Computed values

Crystal & Space group & Theory & Percentage of magnetic-ion-derived states at the poorer edge of the DMFT gap Eg, reported as 0 if Eg is zero or set by a wide band [%] \\
\hline
Pd4 S1 & No. 114 & r2SCAN+DMFT at 600 K with a fixed double counting & 0.00 \\